r²SCAN gives B4C4Hf7 (space group Immm, No. 71) a product of resistivity and electron mean free path along the least favourable axis of 117 ×10⁻¹⁶ Ω m².